First-principles data

crystal, symmetry, functional, remark, result
titanium tin selenide (Ti4SnSe8), R-3m, r2SCAN+rVV10, the magnetic order is undecided, total magnetic moment 1.89 μB per formula unit
chromium tungsten fluoride (CrWF6), R-3, PBEsol, -, total magnetic moment 0.06 μB/formula unit
Pb2LaCl2F5, I4/mmm, r2SCAN+rVV10, -, total magnetic moment 0.00 μB per formula unit
manganese niobium arsenide (MnNbAs2), P-3m1, PBEsol, another spin order may be lower, total spin moment per formula unit 2.90 μB
barium zinc phosphide (BaZnP), P6_3/mmc, PBE, -, net moment 0.00 μB/formula unit
GeTiTe3, R-3, MS-PBEl, another spin order may be lower, total spin moment per formula unit 0.53 μB
C14 ScMn2, P63/mmc, PBEsol, in its own antiferromagnetic order, magnetic moment 0.00 μB per formula unit
AlCrO3(AsO4), P1, r2SCAN+U, -, total magnetization 0.00 μB per formula unit
cobalt vanadium oxide (CoVO3), Pnma, r2SCAN, -, magnetic moment per formula unit 0.00 μB
scandium sesquioxide, R-3c, r2SCAN, -, total magnetic moment per formula unit 0.00 μB
barium strontium gallium nitride (Ba3Sr3Ga2N6), P-6, r2SCAN, -, magnetic moment per formula unit 0.00 μB
Mn2FePtNi2, P4mm, EV93, another spin order may be lower, net magnetic moment 12.25 μB per formula unit
titanium(IV) selenide, R-3m, r2SCAN+D4, -, magnetic moment per formula unit 0.00 μB
silver palladium iron oxide (AgPd2FeO4), C2/m, PBE, another spin order may be lower, magnetic moment per formula unit 1.95 μB
barium nickel tantalum oxide (Ba7NiTa16O48), Cm, PBEsol, the magnetic order is undecided, net moment per formula unit 2.00 μB
Co2CuAg3Al4, Amm2, r2SCAN, another spin order may be lower, magnetic moment 3.76 μB per formula unit
Ni-Pt compound NiPt, P2/m, HISS, -, total magnetic moment 1.40 μB per formula unit
NaY(PO4)F, C2/m, HSE06, -, magnetic moment per formula unit 0.00 μB
technetium manganese phosphide (TcMn2P2), P4_2/nmc, r2SCAN, -, magnetic moment 5.35 μB per formula unit
rubidium aluminum oxide (Rb5Al13O22), R3, r2SCAN+rVV10, -, net moment 0.00 μB/formula unit
FePt5Ga2, Cmmm, r2SCAN, -, magnetic moment per formula unit 0.00 μB
cesium zinc indium chloride (CsZnInCl4), Pnma, r2SCAN+rVV10, -, magnetic moment 0.00 μB/formula unit
La2Co3NiB4, C222, r2SCAN, -, net magnetic moment 0.00 μB per formula unit
Cu2GaCl6, C2/m, r2SCAN+U+rVV10, -, total magnetic moment 0.00 μB per formula unit